DFT results

## LaC2 (space group C2/c)
DFT (r2SCAN) results
Bader partial charge averaged over La sites: 1.83 e
Bader partial charge averaged over C sites: -0.92 e

## PaAcS₄ (space group P4/mmm)
r2SCAN+rVV10 results
Bader partial charge averaged over Ac sites: 2.08 e
Bader partial charge averaged over Pa sites: 2.39 e
Bader partial charge averaged over S sites: -1.12 e

## Au₂CuSr₈ (space group C2/m)
DFT (r2SCAN) results
Bader partial charge averaged over Sr sites: 0.95 e
Bader partial charge averaged over Cu sites: -2.52 e
Bader partial charge averaged over Au sites: -2.54 e

## Na₂KP₃O₉ (space group P1̄)
DFT (r2SCAN) results
Bader partial charge averaged over K sites: 0.89 e
Bader partial charge averaged over Na sites: 0.91 e
Bader partial charge averaged over P sites: 3.84 e
Bader partial charge averaged over O sites: -1.58 e

## TaAlCaO₅ (space group P2₁/c)
DFT (r2SCAN) results
Bader partial charge averaged over Ca sites: 1.65 e
Bader partial charge averaged over Al sites: 2.56 e
Bader partial charge averaged over Ta sites: 3.08 e
Bader partial charge averaged over O sites: -1.46 e

## Ba₇PS₅ (space group Cmcm)
r2SCAN+rVV10 results
Bader partial charge averaged over Ba sites: 1.35 e
Bader partial charge averaged over P sites: -1.94 e
Bader partial charge averaged over S sites: -1.48 e

## V₃BO₆ (space group Pnma)
r2SCAN+U results
Bader partial charge averaged over V sites: 1.95 e
Bader partial charge averaged over B sites: 2.42 e
Bader partial charge averaged over O sites: -1.38 e

## HgPbTeO₆ (space group P3̄1c)
DFT (r2SCAN) results
Bader partial charge averaged over Pb sites: 2.18 e
Bader partial charge averaged over Hg sites: 1.25 e
Bader partial charge averaged over Te sites: 3.37 e
Bader partial charge averaged over O sites: -1.13 e